{"compound": "MgGa2O4", "space_group": "P4122", "system": "(110) surface, ending in half a plane of Ga over MgGaO4, from the bulk band edges", "method": "HSE06", "surface ionization potential [eV]": 7.32}
{"compound": "B2 potassium fluoride", "system": "(110) facet, film 11.2 angstroms in thickness", "measured": "KF (Fm-3m): surface ionisation energy 10.44 eV (photoelectric threshold)", "method": "LAK", "surface ionization potential [eV]": 5.87}
{"compound": "Sn2GeF8", "space_group": "C2/m, no. 12", "system": "(20-1) facet, top layer F, then F and 2 F, from the bulk band edges", "method": "HSE06", "surface ionization potential [eV]": 7.91}
{"compound": "Ca2PbZrO6", "space_group": "P2_1/c, no. 14", "system": "(100) facet", "method": "r2SCAN", "surface ionization potential [eV]": 6.24}
{"compound": "InGeS3", "system": "2D sheet", "method": "r2SCAN", "ionization potential [eV]": 5.90}
{"compound": "V4Co5Sb5", "space_group": "I-4", "system": "(312) surface, ending in CoSb over V4Co3Sb4, from the bulk band edges", "method": "r2SCAN", "surface ionization potential [eV]": 4.80}
{"compound": "Sr4SnSe5", "space_group": "I4, no. 79", "system": "(130) facet, top layer Sr4SnSe5, then Sr4SnSe5, from the bulk band edges", "method": "r2SCAN+rVV10", "surface ionization potential [eV]": 4.21}
{"compound": "TeSeO4", "space_group": "Cc, no. 9", "system": "(010) facet, top layer O, then TeO2, from the bulk band edges", "method": "r2SCAN", "surface ionization potential [eV]": 7.39}
{"compound": "AgBSe2", "space_group": "C2/c, no. 15", "system": "(010) facet, top layer 2 Se, then Ag, from the bulk band edges", "method": "HSE06", "surface ionization potential [eV]": 5.62}
{"compound": "MnPdTeO6", "space_group": "P-31c, no. 163", "system": "(10-12) facet, top layer 2 O, then 2 O and PdTe, from the bulk band edges", "method": "r2SCAN+U", "surface ionization potential [eV]": 7.00}
{"compound": "Lu2TiO5", "space_group": "Cmcm, no. 63", "system": "(001) facet, film 15.4 angstroms in thickness", "method": "PBEsol", "surface ionization potential [eV]": 4.36}
{"compound": "MgZnS2", "space_group": "Pmc21", "system": "(010) surface, ending in ZnS over MgS, from the bulk band edges", "method": "HSE06", "surface ionization potential [eV]": 7.36}